Simulation summary

Ir (I4/mmm) by PBEsol => cell volume (2 atoms) 28.97 Å³
Cs4Ge2S7 (C2/c) by r2SCAN+rVV10 => volume of the unit cell 1692 Å³, number of atoms in the cell 52
SiGeO4 (I41md) by rigid-ion Morse (force field) => unit cell volume 213.5 Å³, number of atoms in the cell 24
ZrOs2 (P63/mmc) by PBEsol => unit-cell volume 197.8 Å³, number of formula units Z 4, volume per atom 16.48 Å³
Pt4Ni5PdCu2 (I4mm) by PBEsol => volume of the conventional unit cell 301.3 Å³, number of atoms in the cell 24
BaSrCaTeO6 (Cm) by SevenNet-0 (machine-learned potential) => volume of the unit cell (20 atoms) 299.1 Å³
PtCu2Al (P4/mmm) by PBEsol => volume of the conventional unit cell (4 atoms) 51.50 Å³
Ba2ScVO6 (Fm-3m) by r2SCAN+rVV10 => unit cell volume 516.0 Å³, number of formula units Z 4
Ba2CaSb2 (P-3m1) by r2SCAN+rVV10 => unit cell volume (5 atoms) 202.8 Å³
LiZrS2 (R-3m) by r2SCAN+rVV10 => cell volume V (hexagonal axes, 12 atoms) 209.4 Å³, volume per atom 17.45 Å³
CdSn4Se5 (I4/m) by HSE06 => unit cell volume (20 atoms) 532.3 Å³, volume per atom 26.61 Å³
rock-salt BaO by PBEsol => unit cell volume (Z = 4) 165.4 Å³
SrCuBi (I41md) by HSE06 => cell volume 341.6 Å³, number of formula units Z 4
Ti2NbAlC2 (P63mc) by HSE06 => cell volume V (12 atoms) 152.4 Å³
Ti3Rh2Cd3 (P-62m) by r²SCAN => cell volume V (Z = 1) 137.3 Å³
V13S16 (P-1) by r²SCAN => cell volume 477.3 Å³, number of atoms in the cell 29
Al2AsSb (Pmn21) by PBEsol => cell volume V 206.6 Å³, number of atoms in the cell 8
FeCoMnNi (Pmmm) by PET-OMat-S (machine-learned potential) => volume of the conventional unit cell 43.24 Å³, number of atoms in the cell 4
Ge3SiO8 (P2/m) by r²SCAN => unit cell volume 107.4 Å³, number of formula units Z 1, volume per atom 8.949 Å³
perovskite SrTaO2N by HSE06 => cell volume V (Z = 4) 257.6 Å³
SrPt4Ag (F-43m) by r2SCAN+SOC => unit cell volume (24 atoms) 443.0 Å³, volume per atom 18.46 Å³
SrAu2SnSe2S2 (C2) by r²SCAN (remark: doubtful: it relaxed to a cell whose proportions differ from the given one's by over 8%) => unit cell volume 445.4 Å³, number of formula units Z 2, volume per atom 27.84 Å³
SiC (C2/m) by non-SCC DFTB (tight binding) => unit-cell volume 185.1 Å³, number of atoms in the cell 16
Co (Fm-3m) by PBEsol => cell volume V 41.44 Å³, number of atoms in the cell 4